DFT results

Compound	Symmetry	Case	Method	Result
Ca4Zn3Sn	R-3m	-	DFT (r2SCAN)	intraband plasma frequency 4.89 eV; vF,rms 6.25 ×10⁵ m/s; ρλ 13.5 ×10⁻¹⁶ Ω m²; minimum unscreened plasma frequency 4.87 eV; largest intraband plasma frequency 4.90 eV; ρ0λ along the best axis 13.4 ×10⁻¹⁶ Ω m²
Pd3Te4	C2/m	(20-1) surface plane	RPBE	workfunction 4.67 eV